Q: What does DFT (r2SCAN) give for NbMoF6 [P4/mmm] (remark: doubtful; other calculations of this phase find no net moment)?
A: The magnetic moment is 2.50 μB/formula unit.

Task: estimate the PBE+U result for trirutile NiTa₂O₆ (remark: in its own antiferromagnetic order).
Answer: net magnetic moment 0.00 μB/formula unit

Q: What does r²SCAN+U give for Fe5RhB2O12 [P21/m]?
A: The magnetic moment is 0.00 μB per formula unit.

Q: What does DFT (r2SCAN) give for VRh₂Sn [I4/mmm] (remark: other calculations of this phase find no net moment)?
A: The magnetic moment per formula unit is 1.87 μB.

Q: What does r²SCAN+rVV10 give for CsNbTe₂ [P6₃/mmc]?
A: The magnetic moment per formula unit is 0.00 μB.

Task: estimate the DFT (r2SCAN) result for Ta₂InC [P6₃/mmc].
Answer: total spin moment 0.00 μB/formula unit

Task: estimate the DFT (PBE) result for SrCdPb₆ [Fm3̄m].
Answer: net magnetic moment 0.00 μB/formula unit

Q: What does hybrid DFT (HSE06) give for Ba₃SrTa₂O₉ [P6₃/mmc]?
A: The net magnetisation is 0.00 μB per formula unit.